[AM05+SOC] GaCr3 [Fm-3m]: density of states within about 0.2 eV of the Fermi level = 0.536 states/eV per atom, largest spin moment on one atom = 1.919 μB, largest orbital moment on one atom, in size = 0.008 μB
[r2SCAN+rVV10] SnCdHgSe4 [I-4]: energy above hull = 14 meV/atom, cohesive energy = 2.79 eV/atom, density = 6.29 g/cm³, formation energy with spin-orbit coupling = -0.458 eV/atom
[DFT (r2SCAN)] SrAl2O4 [C2] (remark: signs depend on the cell's orientation): electrons' part of the Pockels coefficient (r43) = -0.26 pm/V, electrons' part of the Pockels coefficient (r22) = -0.05 pm/V, electrons' part of the Pockels coefficient (r32) = -0.26 pm/V, electrons' part of the Pockels coefficient (r12) = 0.04 pm/V, electrons' part of the Pockels coefficient (r41) = 0.09 pm/V, electrons' part of the Pockels coefficient (r63) = 0.09 pm/V
[DFT (r2SCAN)] Y4NiAg [F-43m]: density = 5.78 g/cm³, energy above competing phases = -5 meV/atom, cohesive energy = 4.25 eV/atom, states at Fermi level = 0.82 per eV per atom
[hybrid DFT (HSE06)] B3PAsSb [Cm], neutral antimony-site vacancy, 36-atom supercell: calculated widest gap near the Fermi level = 0.262 eV, calculated gap between filled and empty levels = 0.262 eV, net spin moment of the cell = 1 μB, largest spin moment on one atom = 0.295 μB
[r2SCAN+rVV10] NbS3-HP [P21/m], neutral S vacancy, site 2e at 0.84 0.25 0.93, S-rich: unrelaxed formation energy = 1.57 eV, change of net moment = 0.0 μB
[r2SCAN+rVV10] Bi5SnY8 [I-4]: sizes of spin moments (with spin-orbit coupling, Y) = 0.31 μB, net spin moment (with spin-orbit coupling) = 5.06 μB per formula unit
[r2SCAN+rVV10] Rb2SeS [Cmcm]: bulk modulus = 18 GPa
[r2SCAN+rVV10] amorphous Zn38Sn33In29 oxide (remark: a learned potential made the glass): density = 6.44 g/cm³
[DFT (r2SCAN)] Sn5Ag3Ca6 [Cm] (remark: metallic, and in good metals electrons carry most of the heat): bulk over shear modulus = 1.90, longitudinal sound speed = 3.98 km/s, transverse sound speed = 2.21 km/s, mean sound speed = 2.47 km/s, Debye temperature = 243 K, minimum lattice thermal conductivity = 0.51 W/(m K)
[hybrid DFT (HSE06)] α-GaN, silicon–vacancy complex (Si_Ga–V_N) (remark: Si_Ga–v_N(+4) may not be converged): binding energy (positive if they attract) (Fermi level at the valence band's top) = -1.47 eV
[r2SCAN+rVV10 shifted to the HSE06 gap] C17H13NO5 [P-1]: refractive index at long wavelengths = 1.97, electronic permittivity = 3.88, refractive index at 589 nm = 2.18, birefringence at long wavelengths = 0.863, birefringence at 589 nm = 1.274, onset of direct absorption at 1 per μm = 2.81 eV
[DFT (LDA)] Ga2Cr5Ti [P-4m2], -1.5% [100] uniaxial strain: calculated band gap = 0.0 eV
[DFT (r2SCAN)] Al3Hf2C4 [P63/mmc]: elastic constant (C11) = 443 GPa, elastic constant (C12) = 121 GPa, elastic constant (C13) = 92.4 GPa, elastic constant (C33) = 376 GPa, elastic constant (C44) = 183 GPa
[DFT (r2SCAN)] cubic ZrBaO3 [Pm-3m]: mean electron mass = 0.55 electron masses
[DFT (r2SCAN)] Pt3Ca2Sr2 [R-3m]: interband ε2 (3 eV) = 7.8, interband ε2 (5 eV) = 4.3
[DFT (r2SCAN)] IrNi6Fe5 [Immm]: calculated band gap with spin-orbit coupling = 0.00 eV
[DFT (r2SCAN)] K3AsF6Cl2 [C2/m]: electron mass (along b) = 1.1 m_e, electron mass (at 17° from c) = 1.1 m_e, electron mass (at 17° from the normal to the bc plane) = 1.2 m_e
[DFT (r2SCAN)] Cd3SSe2 [Cc]: volume = 28 Å³ per atom
[PET-OMat-S (machine-learned potential)] PdErAs [F-43m]: longitudinal speed of sound in a polycrystal = 4.064 km/s, transverse speed of sound in a polycrystal = 2.079 km/s, elastic Debye temperature = 250.6 K
[r2SCAN+U] NpNiMgO6 [C2/c]: net moment = 0.0 μB per atom
[DFT (r2SCAN)] LaFe9Ge4 [I4/mcm]: mean Bader basin volume (La) = 21.6 Å³, mean Bader basin volume (Fe) = 12.5 Å³, mean Bader basin volume (Ge) = 17.4 Å³
[DFT (LDA)] NiCoPt4 [P4/nmm], m/n superlattice, m = 2, n = 2: volume = 13 Å³ per atom
[DFT (r2SCAN)] ScLuO3 [P63/mmc]: bulk modulus = 172 GPa
[r2SCAN with spin–orbit coupling] Fe2KSe3 [Cmcm]: orbital moments (spins along [1 0.02 0], Fe) = 0.057 μB, orbital moments (spins along c, Fe) = 0.062 μB
[DFT (r2SCAN)] D022 InPd3, nickel at the palladium position (site 1 of 2), 1 of 24 replaced: substitution energy = 0.7 eV
[r2SCAN+rVV10] As2Se3 [P21/m]: energy above hull = 29 meV/atom, cohesive energy = 2.95 eV/atom, density = 5.37 g/cm³ [measured: As2Se3 (amorphous): density = 4.6 g/cm³; As2Se3 (phase not stated): cohesive energy = 2.93 eV per atom (heats of formation)]
[DFT (r2SCAN)] ZnNiCe [P-62m]: absorption of a small sphere in water (400 to 700 nm) = 13 μm²/μm³, absorption of a small sphere in water (700 to 1350 nm) = 4.4 μm²/μm³
[PBEsol+DMFT] PtCr [P4/mmm]: largest lasting moment of a d shell in the paramagnet = 1.566 μB, largest instantaneous moment of a d shell = 2.574 μB, mass enhancement of the quasiparticles = 2.865
[hybrid DFT (HSE06)] Sn3Cd2Pb3S8 [Cm]: calculated smallest direct gap = 0.585 eV
[r2SCAN+rVV10] amorphous Al51B32Zr17 oxide (remark: a learned potential made the glass): density = 3.358 g/cm³, Young's modulus = 126.307 GPa, mean coordination of the cations = 4.524, mean bond length = 1.807 Å, formation energy = -3.071 eV/atom
[DFT (r2SCAN)] Zn8AgY3 [R3m]: bulk modulus = 79 GPa